K2Te5 (C2/m, #12); r2SCAN+rVV10; volume of the unit cell (14 atoms) 512.7 Å³; volume per atom 36.62 Å³
F15Mg2Mo3 (P2/m, #10); DFT-r2SCAN; volume of the unit cell (20 atoms) 325.4 Å³
AlB2-type uranium diboride; r2SCAN0; volume of the unit cell 33.96 Å³; number of atoms in the cell 3
HfO8TiZr2 (Cmm2, #35); DFT-r2SCAN; volume of the unit cell (24 atoms) 291.2 Å³; volume per atom 12.13 Å³
Al3PdTaTi (Amm2, #38); vdW-DF3-opt1; volume of the unit cell 186.0 Å³; number of formula units Z 2
t-elemental selenium; r2SCAN+rVV10; volume of the unit cell 80.55 Å³; number of atoms in the cell 3
HfNbS8V2 (P2/m, #10); DFT (LDA); volume of the unit cell (Z = 1) 209.0 Å³
Cr4NbTa (F-43m, #216); MACE-MPA-0 (machine-learned potential); volume of the unit cell 335.9 Å³; number of formula units Z 4
Cd2O4Ti (P4322, #95); DFT-r2SCAN; volume of the unit cell 364.6 Å³; number of atoms in the cell 28
AlGaS2 (Cm, #8); HSE06+D3(BJ); volume of the unit cell 504.0 Å³; number of formula units Z 6
La8Ru3Ir2 (C2/m); DFT-r2SCAN; volume of the unit cell (26 atoms) 782.1 Å³
B3GaN3P (Pmm2, #25); PET-OMat-S+D3(BJ) (machine-learned potential); volume of the unit cell 95.24 Å³; number of atoms in the cell 8